Computed values

| formula | space group | functional | result |
|---|---|---|---|
| CaSnO3 | P2_1/c | r2SCAN | n(Sn 5s) per atom summed over filled states 0.7; VBM-referenced center of mass of the occupied Sn 5s partial DOS -6.04 eV; n(Sn 5p) per atom summed over filled states 0.9; VBM-referenced center of mass of the occupied Sn 5p partial DOS -3.34 eV; n(O 2p) per atom summed over filled states 5.1; VBM-referenced center of mass of the occupied O 2p partial DOS -1.70 eV |
| Ti2Co3In | P4/mmm | r2SCAN | n(Ti 3d) per atom summed over filled states 2.9; centre of gravity of the occupied Ti 3d states with respect to the Fermi energy -2.33 eV; n(Co 3d) per atom summed over filled states 7.8; centre of gravity of the occupied Co 3d states with respect to the Fermi energy -2.37 eV; n(In 5s) per atom summed over filled states 1.1; centre of gravity of the occupied In 5s states with respect to the Fermi energy -6.59 eV |
| TaVGeC | P-6m2 | r2SCAN | n(Ta 5d) per atom summed over filled states 4.0; centre of gravity of the occupied Ta 5d states with respect to the Fermi energy -3.91 eV; n(V 3d) per atom summed over filled states 3.9; centre of gravity of the occupied V 3d states with respect to the Fermi energy -2.69 eV; n(Ge 4s) per atom summed over filled states 1.4; centre of gravity of the occupied Ge 4s states with respect to the Fermi energy -9.21 eV |
| Pb8O3(B2O5)(BO3)2 | Aea2 | r2SCAN | n(O 2p) per atom summed over filled states 4.9; VBM-referenced center of mass of the occupied O 2p partial DOS -2.92 eV |
| C8H2Ag5N5O9 | P-1 | r²SCAN+rVV10 | n(N 2p) per atom summed over filled states 2.3; VBM-referenced center of mass of the occupied N 2p partial DOS -6.88 eV; n(H 1s) per atom summed over filled states 0.6; VBM-referenced center of mass of the occupied H 1s partial DOS -6.41 eV |
| Hf2ZrRh4Si4 | Immm | r2SCAN | n(Hf 5d) per atom summed over filled states 3.0; centre of gravity of the occupied Hf 5d states with respect to the Fermi energy -3.03 eV; n(Zr 4d) per atom summed over filled states 3.1; centre of gravity of the occupied Zr 4d states with respect to the Fermi energy -2.39 eV; n(Rh 4d) per atom summed over filled states 8.3; centre of gravity of the occupied Rh 4d states with respect to the Fermi energy -3.28 eV |
| LaCu2Al2 | I4/mmm | r2SCAN | n(La 5d) per atom summed over filled states 2.2; centre of gravity of the occupied La 5d states with respect to the Fermi energy -2.10 eV; n(La 4f) per atom summed over filled states 0.2; centre of gravity of the occupied La 4f states with respect to the Fermi energy -1.62 eV; n(Cu 3d) per atom summed over filled states 9.7; centre of gravity of the occupied Cu 3d states with respect to the Fermi energy -3.32 eV |
| BaCu3S3 | R-3 | r2SCAN | n(Ba 5p) per atom summed over filled states 6.0; centre of gravity of the occupied Ba 5p states with respect to the Fermi energy -13.18 eV; n(Cu 3d) per atom summed over filled states 9.7; centre of gravity of the occupied Cu 3d states with respect to the Fermi energy -2.18 eV; n(S 3p) per atom summed over filled states 5.1; centre of gravity of the occupied S 3p states with respect to the Fermi energy -3.59 eV |
| TlCaLaCl6 | P-31c | r²SCAN+rVV10 | n(Tl 6s) per atom summed over filled states 2.0; VBM-referenced center of mass of the occupied Tl 6s partial DOS -2.72 eV; n(Tl 6p) per atom summed over filled states 0.7; n(La 5d) per atom summed over filled states 1.5; n(La 4f) per atom summed over filled states 0.2; VBM-referenced center of mass of the occupied La 4f partial DOS -1.50 eV |
| HgAl4O7 | C2/c | r2SCAN | n(Hg 5d) per atom summed over filled states 9.9; VBM-referenced center of mass of the occupied Hg 5d partial DOS -4.44 eV; n(Al 3p) per atom summed over filled states 0.7; VBM-referenced center of mass of the occupied Al 3p partial DOS -3.63 eV; n(O 2p) per atom summed over filled states 5.2; VBM-referenced center of mass of the occupied O 2p partial DOS -2.64 eV |
| TaNi4Au | F-43m | r2SCAN | n(Ta 5d) per atom summed over filled states 4.1; centre of gravity of the occupied Ta 5d states with respect to the Fermi energy -3.32 eV; n(Ni 3d) per atom summed over filled states 8.9; centre of gravity of the occupied Ni 3d states with respect to the Fermi energy -2.20 eV; n(Au 5d) per atom summed over filled states 9.6; centre of gravity of the occupied Au 5d states with respect to the Fermi energy -5.62 eV |
| Zr2Ni4AlSi3 | P-4m2 | r2SCAN | n(Si 3p) per atom summed over filled states 3.1; centre of gravity of the occupied Si 3p states with respect to the Fermi energy -3.94 eV |
| Ba2Au3AlSn4 | P-4m2 | r2SCAN | n(Sn 5s) per atom summed over filled states 1.6; centre of gravity of the occupied Sn 5s states with respect to the Fermi energy -7.38 eV; n(Sn 5p) per atom summed over filled states 3.1; centre of gravity of the occupied Sn 5p states with respect to the Fermi energy -2.91 eV |
| CaWO4 | Cmc2_1 | r2SCAN | n(W 5d) per atom summed over filled states 3.0; VBM-referenced center of mass of the occupied W 5d partial DOS -4.30 eV; n(O 2p) per atom summed over filled states 5.0; VBM-referenced center of mass of the occupied O 2p partial DOS -2.31 eV |
| V2Ru3Ir3 | Pm | r2SCAN | n(V 3d) per atom summed over filled states 3.8; centre of gravity of the occupied V 3d states with respect to the Fermi energy -2.04 eV; n(Ru 4d) per atom summed over filled states 7.2; centre of gravity of the occupied Ru 4d states with respect to the Fermi energy -2.95 eV; n(Ir 5d) per atom summed over filled states 7.8; centre of gravity of the occupied Ir 5d states with respect to the Fermi energy -3.57 eV |
| ZnMn2O8 | P-3 | r²SCAN+rVV10 | n(Zn 3d) per atom summed over filled states 9.8; VBM-referenced center of mass of the occupied Zn 3d partial DOS -4.25 eV; n(Mn 3d) per atom summed over filled states 4.7; VBM-referenced center of mass of the occupied Mn 3d partial DOS -4.23 eV; n(O 2p) per atom summed over filled states 4.6; VBM-referenced center of mass of the occupied O 2p partial DOS -2.24 eV |
| MnRh4Ge2 | R-3m | r2SCAN | n(Mn 3d) per atom summed over filled states 5.5; centre of gravity of the occupied Mn 3d states with respect to the Fermi energy -2.92 eV; n(Rh 4d) per atom summed over filled states 8.4; centre of gravity of the occupied Rh 4d states with respect to the Fermi energy -2.68 eV; n(Ge 4s) per atom summed over filled states 1.4; centre of gravity of the occupied Ge 4s states with respect to the Fermi energy -9.67 eV |
| Zr6PdBi2 | P-62m | r2SCAN | n(Zr 4d) per atom summed over filled states 3.1; centre of gravity of the occupied Zr 4d states with respect to the Fermi energy -1.63 eV; n(Pd 4d) per atom summed over filled states 9.0; centre of gravity of the occupied Pd 4d states with respect to the Fermi energy -4.22 eV; n(Bi 6s) per atom summed over filled states 1.6; centre of gravity of the occupied Bi 6s states with respect to the Fermi energy -11.77 eV |
| YAuGeTe3 | P2_1/m | r²SCAN+rVV10 | n(Y 4d) per atom summed over filled states 2.0; n(Au 5d) per atom summed over filled states 9.7; VBM-referenced center of mass of the occupied Au 5d partial DOS -4.28 eV; n(Ge 4s) per atom summed over filled states 1.9; VBM-referenced center of mass of the occupied Ge 4s partial DOS -7.28 eV; n(Ge 4p) per atom summed over filled states 2.1 |
| Er2Pt | Pnma | r2SCAN | n(Er 5d) per atom summed over filled states 2.1; centre of gravity of the occupied Er 5d states with respect to the Fermi energy -2.13 eV; n(Pt 5d) per atom summed over filled states 8.9; centre of gravity of the occupied Pt 5d states with respect to the Fermi energy -3.74 eV |
| C6H8Br2HgN2 | P-1 | r²SCAN+rVV10 | n(C 2p) per atom summed over filled states 2.8; VBM-referenced center of mass of the occupied C 2p partial DOS -4.87 eV; n(Br 4p) per atom summed over filled states 5.5; VBM-referenced center of mass of the occupied Br 4p partial DOS -1.48 eV |
| kukharenkoite-(La) (Ba2La(CO3)3F) | - | r2SCAN | n(Ba 5p) per atom summed over filled states 6.0; VBM-referenced center of mass of the occupied Ba 5p partial DOS -10.71 eV; n(La 5d) per atom summed over filled states 1.1; VBM-referenced center of mass of the occupied La 5d partial DOS -3.98 eV; n(La 4f) per atom summed over filled states 0.2; VBM-referenced center of mass of the occupied La 4f partial DOS -2.58 eV |
| La2RuZn | Amm2 | r2SCAN | n(Zn 3d) per atom summed over filled states 9.9; centre of gravity of the occupied Zn 3d states with respect to the Fermi energy -7.31 eV |
| Ra2CeO4 | Pbam | r2SCAN | n(Ce 5d) per atom summed over filled states 1.5; VBM-referenced center of mass of the occupied Ce 5d partial DOS -1.77 eV; n(Ce 4f) per atom summed over filled states 0.9; VBM-referenced center of mass of the occupied Ce 4f partial DOS -0.62 eV; n(O 2p) per atom summed over filled states 5.0; VBM-referenced center of mass of the occupied O 2p partial DOS -1.10 eV |